Formula, Space group, System, Method, Result
beta-CaB4O7, -, -, GW (G0W0@r²SCAN), calculated least direct gap 11.04 eV; quasiparticle weight at valence top 0.82; quasiparticle weight at conduction bottom 0.86
GaFe5, Cmmm, -, DFT (r2SCAN), "rms displacement at 298 K (Fe, a) 0.071 Å; rms displacement at 298 K (Fe, b) 0.071 Å; rms displacement at 298 K (Fe, c) 0.072 Å; rms displacement at 298 K (Ga, a) 0.072 Å; rms displacement at 298 K (Ga, b) 0.078 Å; rms displacement at 298 K (Ga, c) 0.077 Å"
SnTlCaNa, F-43m, -, mBJ, calculated smallest direct gap 0.426 eV
RbCsCaH4, I4mm, -, DFT (r2SCAN), lowest optical phonon at the zone centre (negative if imaginary) 53.79 cm⁻¹; mean electronic relative permittivity 2.907; long-wavelength refractive index (mean over directions) 1.705; birefringence (extraordinary less ordinary index) -0.014
HgMgGe2P4, I-4, start: r²SCAN, GW (G0W0@r²SCAN), calculated band gap 1.81 eV
Ni5O8, C2/m, at 600 K, r²SCAN+U, lattice thermal conductivity 16 W/(m K); isotopically pure lattice thermal conductivity 16 W/(m K); lattice thermal conductivity in 100 nm grains 10 W/(m K); lattice thermal diffusivity 4.1 mm²/s; isochoric heat capacity 3.96 MJ/(m³ K); heat capacity weighted anharmonic linewidth percent of frequency 1.3
Mg2ZnO3, Immm, +1.2% shear strain between [010] and [100], DFT (r2SCAN), energy relative to the unstrained cell 0.573 meV/atom; shear stress 1.624 GPa
Al2CuMn, P4/mmm, -, DFT (r2SCAN), energy of formation -0.28 eV per atom
Zn2Ag2Ba3, Immm, -, DFT (r2SCAN), nearest neighbours (Zn–Zn) 2.59 Å; nearest neighbours (Ag–Zn) 2.77 Å; nearest neighbours (Ba–Zn) 3.40 Å; nearest neighbours (Ba–Ag) 3.50 Å
AgPdSr2P2, P-6m2, -, DFT (r2SCAN), permittivity at 633 nm (ε1) 6.3; permittivity at 633 nm (ε2) 4.7
AuRh4La2Ge3, P-4m2, -, DFT (r2SCAN), field gradient Vzz (La) 4.44 ×10²¹ V/m²; field gradient's asymmetry (La) 0.40; quadrupole coupling size (La) 22.1 MHz; highest NQR line (La) 4.66 MHz
Mg2BaGe2, I4/mmm, -, DFT (r2SCAN), highest phonon frequency 273 cm-1; mean phonon frequency 156 cm-1; Debye temperature of the mean phonon frequency 299 K; widest phonon gap 0 cm-1; zero point energy 28.9 meV/atom; isochoric specific heat at 298 K 0.356 J/(g K)